Calculated properties

When Ca2Pt4SnSi3 (P-4m2) is calculated with r²SCAN, the elastic constant (C11) is 181 GPa, the elastic constant (C12) is 75.4 GPa, the elastic constant (C13) is 120 GPa, the elastic constant (C33) is 200 GPa, the elastic constant (C44) is 48.4 GPa and the elastic constant (C66) is 15.8 GPa.
When Rh2PdSn4 (C2/m) is calculated with r²SCAN, the elastic constant (C11) is 232 GPa, the elastic constant (C12) is 82.9 GPa, the elastic constant (C13) is 72.4 GPa, the elastic constant (C22) is 107 GPa, the elastic constant (C23) is 81.5 GPa and the elastic constant (C33) is 155 GPa.